First-principles data

crystal & space group & theory & result \\
\hline
monoclinic In2SeS & C2/m, No. 12 & rev-vdW-DF2 & conventional cell volume 453.6 Å³; number of formula units Z 4; volume per atom 28.35 Å³ \\
orthorhombic Al5Ni6Ge & Cmmm, No. 65 & MACE-MPA-0 (machine-learned potential) & unit-cell volume 290.1 Å³; number of atoms in the cell 24 \\
orthorhombic FeAsP & Pmn2_1, No. 31 & DFT (r2SCAN) & volume of the unit cell (6 atoms) 82.62 Å³ \\
orthorhombic Sc3GaN4 & Pmmm, No. 47 & rSCAN & unit cell volume 87.66 Å³; number of formula units Z 1; volume per atom 10.96 Å³ \\